## tetragonal CaLaRu$_2$Ge$_2$ in P4mm
DFT-r2SCAN results
remark: metallic, and in good metals electrons carry most of the heat
Pugh ratio (K/G): 1.74
P-wave velocity V$_P$: 4.42 km s⁻¹
speed of sound (transverse waves): 2.52 km s⁻¹
Debye sound velocity v$_D$: 2.80 km s⁻¹
θ$_{Debye}$: 300 K
minimum phonon thermal conductivity: 0.68 W/mK

## tetragonal MnCo$_5$Ga$_2$ in P4/mmm, double counting: fixed, bands: r2scan, kelvin: 600
r²SCAN+DMFT at 600 K with a fixed double counting, paramagnetic results
DMFT gap in the paramagnetic phase: 0.0 eV
max. long-lived local moment m$_z$ (DMFT, PM phase): 3.37 μ_B
largest equal-time local moment ⟨m_z²⟩^(1/2) from dynamical mean-field theory (DMFT): 3.57 μ_B

## tetragonal CaCuF$_4$ in I4/mcm
r²SCAN+U+rVV10 results
mass density: 4.05 g/cc
formation energy with respect to competing phases: -13 meV per atom

## monoclinic DyLa₂Tl₃Te₆ in C2/m
r²SCAN+rVV10 results
remark: 4f levels left out
energy above the hull (EAH): 4 meV per atom
mass density: 6.96 g/cc
formation energy with SOC: -1.252 eV/atom

## Al6P2As3Sb in Pm
DFT-r2SCAN results
a: 5.683 angstrom
unit-cell parameter b: 4.023 angstrom
c lattice constant: 12.09 angstrom

## orthorhombic Zr$_2$Ti$_3$VO$_2$ in Imm2, -2.4% uniaxial strain along [010]
HSE12s results
calculated band gap: 0.0 eV

## Aem2 Bi2TeO5(100) on P63/mmc WSe2(0001)
r²SCAN+rVV10 with HSE06 band edges results
hole barrier from Bi$_2$TeO$_5$ into WSe$_2$: -0.971 eV
electron barrier from WSe$_2$ into Bi$_2$TeO$_5$: 0.701 eV

## triclinic V$_6$ZnGa$_2$ in P$\bar{1}$
DFT-r2SCAN results
electric field gradient V$_{zz}$ at Zn: -3.77 ×10²¹ V/m²
Zn quadrupolar asymmetry parameter η$_Q$: 0.95
Zn quadrupolar coupling constant C$_Q$ (absolute value): 11.1 MHz
highest nuclear quadrupole resonance frequency of zinc: 2.97 MHz
electric field gradient V$_{zz}$ at Ga: -6.22 ×10²¹ V/m²
Ga quadrupolar asymmetry parameter η$_Q$: 0.48